First-principles data

Ag3VSe3S (R3m)
functional: r²SCAN+rVV10
vibrational contribution to the entropy at 50 K: 66.4 J/(mol K)
vibrational contribution to the entropy at 100 K: 137.6 J/(mol K)
vibrational contribution to the entropy at 200 K: 244.8 J/(mol K)
vibrational contribution to the entropy at 298 K: 316.8 J/(mol K)
vibrational contribution to the entropy at 600 K: 451.2 J/(mol K)
vibrational contribution to the entropy at 1000 K: 552.0 J/(mol K)

ordered Sc₀.₇₅In₀.₂₅N (P4/nmm)
functional: PET-MAD, harmonic, on a structure that the potential relaxed and DFT didn't
ω_upper/ω_lower of the lowest phonon gap (MLIP, 1 if none): 1
MLIP zero-point energy E_ZPE: 65.4 meV atom⁻¹
MLIP vibrational entropy S_vib at 298 K: 34.8 J/(mol K)

Ti3O (R-3c)
functional: PBEsol+DMFT
Sommerfeld coefficient γ: 5.496 mJ/(mol K²)

Ag2CuSbTe4 (I-42m), element: Te
functional: r²SCAN+rVV10, harmonic, at constant volume
lattice specific heat at 298 K in the harmonic approximation (r2SCAN): 194.4 J/(mol K)

Ga₆MgY (P4/mmm)
functional: r2SCAN
E_above_hull: 91 meV atom⁻¹
cohesive energy (E_coh): 3.12 eV/atom
DOS at the Fermi level: 0.43 per eV per atom
bare Sommerfeld coefficient: 8.16 mJ/(mol K²)
mass density: 6.00 g cm⁻³

NpCrAgO₆ (P3̄1c)
functional: r²SCAN+U
E_above_hull: 112 meV atom⁻¹
DOS at the Fermi level: 0.15 per eV per atom
bare Sommerfeld coefficient: 3.15 mJ/(mol K²)
mass density: 7.33 g cm⁻³
DOS at the Fermi level (SOC included): 0.15 per eV per atom

Zr₃Hf₂N₄ (P3̄m1)
functional: r2SCAN
E_above_hull: 39 meV atom⁻¹
cohesive energy (E_coh): 7.17 eV/atom
DOS at the Fermi level: 0.45 per eV per atom
bare Sommerfeld coefficient: 9.45 mJ/(mol K²)
mass density: 9.57 g cm⁻³
formation energy per atom including spin-orbit coupling: -1.731 eV/atom

Zr2VCo2 (Immm)
functional: r2SCAN
E_above_hull: 68 meV atom⁻¹
cohesive energy (E_coh): 5.29 eV/atom
DOS at the Fermi level: 0.90 per eV per atom
bare Sommerfeld coefficient: 10.60 mJ/(mol K²)
mass density: 7.40 g cm⁻³

Ni₅Fe₄ (I4/mmm)
functional: r2SCAN
E_above_hull: 30 meV atom⁻¹
cohesive energy (E_coh): 4.74 eV/atom
DOS at the Fermi level: 0.98 per eV per atom
bare Sommerfeld coefficient: 20.88 mJ/(mol K²)
mass density: 8.53 g cm⁻³

PtCuGa (C2/m)
functional: r2SCAN
E_above_hull: 102 meV atom⁻¹
cohesive energy (E_coh): 4.51 eV/atom
DOS at the Fermi level: 0.27 per eV per atom
bare Sommerfeld coefficient: 1.92 mJ/(mol K²)
mass density: 13.02 g cm⁻³
formation energy per atom including spin-orbit coupling: -0.348 eV/atom

InIrTi₂ (P4/mmm)
functional: r2SCAN
E_above_hull: 25 meV atom⁻¹
cohesive energy (E_coh): 5.33 eV/atom
DOS at the Fermi level: 0.83 per eV per atom
bare Sommerfeld coefficient: 7.80 mJ/(mol K²)
mass density: 9.78 g cm⁻³
formation energy per atom including spin-orbit coupling: -0.612 eV/atom

Y₄AsTe₃ (Cmmm)
functional: r²SCAN+rVV10
E_above_hull: 18 meV atom⁻¹
cohesive energy (E_coh): 5.16 eV/atom
DOS at the Fermi level: 0.42 per eV per atom
bare Sommerfeld coefficient: 7.84 mJ/(mol K²)
mass density: 6.05 g cm⁻³
formation energy per atom including spin-orbit coupling: -1.658 eV/atom